Calculated properties

| Formula | Space group | Case | Method | Remark | Result |
|---|---|---|---|---|---|
| CaCdSnO4 | Imma | - | r2SCAN meta-GGA | - | energy offset between the first and second valence bands 0.07 eV |
| strontium yttrium tantalate | P2₁/c | - | r2SCAN meta-GGA | - | G-modulus 79.8 GPa; Young's modulus 203 GPa; Poisson's ratio σ 0.27; mass per unit volume 6.38 g/cm3; hydrostatic bulk modulus 150 GPa; universal anisotropic index 0.11 |
| Ba4AsOTe | Cmcm | - | r²SCAN+rVV10 | - | theoretical VBM–CBM gap 0.00 eV |
| CuSc₂B₄O₁₀ | P2₁/c | at a temperature of 300 K | r2SCAN meta-GGA | - | phonon frequency below which 50% of the heat is carried for a grain size of 100 nm 120 1/cm; phonon frequency below which 90% of the heat is carried for a grain size of 100 nm 441 1/cm |
| La₂In₃Sn₃ | Pmmm | - | r2SCAN meta-GGA | - | bulk modulus B 57 GPa |
| Y₂Ru₂Ge₂C | C2/m | - | r2SCAN meta-GGA | - | bulk modulus B 127 GPa |
| InGaP₂(100) [P4̄m2] [zincblende (110)]/CuInSe₂(110) [I4̄2d] | - | - | r²SCAN+rVV10 | - | work of separation W_sep 1.43 J/m^2; distance between the closest film and substrate atoms 2.23 Å; interface dipole 0.09 eV |
| Al₂GeS₄ | C2/m | - | r²SCAN shifted to the HSE06 gap | - | n at 589 nm along the indicatrix axis 11° from the crystallographic c axis 3.06; refractive index for 589 nm light polarised parallel to the b-axis 3.48; n(589 nm) at 12° from the a axis 3.85 |
| Ta₅MnRu₆ | Immm | - | r2SCAN meta-GGA | - | saturation magnetization 0.37 T; spin polarization at EF 59 % |
| La3Sb2Te | P-3m1 | - | r²SCAN+rVV10 | - | orbital-resolved DOS at EF for La 5d (eV⁻¹ per La atom) 0.50; orbital-resolved DOS at EF for La 4f (eV⁻¹ per La atom) 0.086; orbital-resolved DOS at EF for Sb 5s (eV⁻¹ per Sb atom) 0.002; orbital-resolved DOS at EF for Sb 5p (eV⁻¹ per Sb atom) 0.076; orbital-resolved DOS at EF for Te 5s (eV⁻¹ per Te atom) 0.003; orbital-resolved DOS at EF for Te 5p (eV⁻¹ per Te atom) 0.049 |
| RbPb2LaCl8 | Pmmm | - | r²SCAN+SOC | - | VB spin splitting 0.00 meV; VB spin-splitting coefficient α 0.00 eV Å; conduction-band spin splitting 0.00 meV; SOC-induced spin-splitting parameter α (conduction band) 0.00 eV Å |
| (1 0 0) Ba₂Cu₃Se₂O₂ surface | I4/mmm | 6.0 Å slab | HSE06 hybrid DFT | doubtful: it includes the strain energy of another functional's geometry | surface energy per unit area 0.71 J/m^2 |
| K₂GaPuBr₆ | P2₁/c | - | r²SCAN+U | - | average QTAIM charge of K 0.87 e; average QTAIM charge of Ga 0.70 e; average QTAIM charge of Pu 1.93 e; average QTAIM charge of Br -0.73 e |
| Al₃B₂N₅ | R3m | neutral vacant Al site (Va_Al) (site 2 of 3), 40-atom simulation cell | r2SCAN meta-GGA | - | mean outward relaxation of the nearest neighbours around the defect 0.101 Å; largest displacement of a host atom 0.151 Å |
| AlInSi₂O₆ | P312 | - | DFT-LDA | - | theoretical minimum direct energy gap 1.051 eV |
| TiCrCo | Imma | - | r2SCAN meta-GGA | - | unscreened intraband plasma energy 3.44 eV; minimum unscreened plasma energy over polarizations 3.38 eV; ħω of the lowest plasmon 11.07 eV; absorptance averaged over the solar spectrum in the opaque limit 39 %; daylight transmittance of a 10 nm film 14 %; width of the photon-energy range with hyperbolic dispersion 0.00 eV |